- MnCo3 (Pmmn): r2SCAN meta-GGA main component V_zz of the EFG tensor at Mn 0.47 ×10²¹ V/m², quadrupole asymmetry parameter for manganese 0.94, unsigned quadrupole coupling constant (QCC) of Mn 3.76 MHz, maximum manganese nuclear quadrupole resonance (NQR) frequency 1.00 MHz